DFT results

We ran r²SCAN on the Ag(Ca) alloy at 400 K and found that its free energy of grain boundary segregation is -0.534 eV, its E_seg at the most stable site is -0.700 eV and its solute misfit volume is 10.426 Å^3.